Calculated properties

compound & symmetry & system & method & surface IP [eV] \\
\hline
Cd3STe2 & P3m1 & (11-20) surface, 11.1 Å film & GGA-PBEsol & 5.4 \\